Calculated properties

r2SCAN predicts that hexagonal Ba$_5$Mg$_{18}$Si$_{13}$ (P$\bar{6}$2m) has a shear modulus of 40.6 GPa, a Young's modulus of 97.1 GPa, a Poisson ratio of 0.20, a density of 3.02 g/cm³, a hydrostatic bulk modulus of 53.1 GPa and a universal anisotropy index of 0.00.